Calculated properties

Crystal; Space group; System; Method; Remark; Result
tetragonal Hf2Ge(112)/cubic Be2C(111) stack; -; -; r2SCAN+rVV10; this method failed a lab check: work of separation; work of separation 1.72 J/m²
Rb3NaHg2H8; No. 164; -; r²SCAN; -; electron effective mass 0.46 electron masses
UReB3; No. 194; -; HSE06; -; density of states within about 0.4 eV of the Fermi level 0.351 states/eV per atom
LaCuSb2; No. 129; -; r²SCAN; -; "shear modulus 28 GPa; Young's modulus 74 GPa"
Fe4IrGa; No. 123; -; r²SCAN; -; "colour CIELAB (L*) 79; colour CIELAB (a*) 2; colour CIELAB (b*) 1; colour CIELAB (C*) 2"
C12H14CuN4O4; No. 4; -; r2SCAN+rVV10; -; "electron density of states mass 15 m_e; effective density of conduction states at 300 K 1.5e+21 per cm³; distance to the next conduction band of its spin 0.00 eV; distance to the conduction bottom of the other spin 2.27 eV; hole mass within layers 42 m_e; hole density of states mass 9.5 m_e"
Na2ZrSiO5; No. 14; -; r²SCAN; -; "electrons per atom (filled shells, Zr 4d) 1.8; band centre from the valence band top (filled shells, Zr 4d) -3.17 eV; electrons per atom (filled shells, Si 3p) 0.9; band centre from the valence band top (filled shells, Si 3p) -4.07 eV; electrons per atom (filled shells, O 2p) 5.1; band centre from the valence band top (filled shells, O 2p) -2.31 eV"
CaPd5B2; No. 71; -; r²SCAN; -; "quadrupole coupling size (B) 0.983 MHz; highest NQR line (B) 0.492 MHz"
TlGdSiS4; No. 4; -; r2SCAN+rVV10; -; "field gradient Vzz (Si) -1.17 ×10²¹ V/m²; field gradient's asymmetry (Si) 0.51"
Mg2WRh3; No. 123; substitutional ruthenium on the rhodium site (next to 8 Mg and 4 Rh), sublattice concentration 1/12; rev-vdW-DF2; doubtful: it includes the strain energy of another functional's geometry; substitution energy 0.72 eV
rock-salt DySe; -; -; r2SCAN with the coupling to phonons; -; Sommerfeld coefficient γ in r2SCAN, with any correction for spin-orbit coupling 4.26 mJ/(mol K²)
SrPt3Al9; No. 155; -; r²SCAN; -; "elastic constant (C11) 213 GPa; elastic constant (C12) 79.6 GPa; elastic constant (C13) 49.1 GPa; elastic constant (C33) 235 GPa; elastic constant (C44) 65.4 GPa; elastic constant (C14) 0.0 GPa"
TlYO3; No. 148; -; r2SCAN + SOC; -; "valence spin splitting 0.00 meV; valence spin splitting coefficient α 0.00 eV Å; conduction spin splitting 0.00 meV; conduction spin splitting coefficient α 0.00 eV Å"
MgIn2SnAs4(102) slab; No. 121; -; r2SCAN+rVV10; -; surface energy 0.74 J/m²
Zr3TiCu2; No. 99; -; r²SCAN; -; "width of hyperbolic range 0.00 eV; mean interband ε2 from 800 to 2500 nm 44"
SrMg2O3; No. 71; CB electrons; HSE06 + SOC; -; "Seebeck coefficient at 300 K (doping 1e+18 per cm³) -377 μV/K; Seebeck coefficient at 300 K (doping 1e+19 per cm³) -189 μV/K; Seebeck coefficient at 300 K (doping 1e+20 per cm³) -57 μV/K"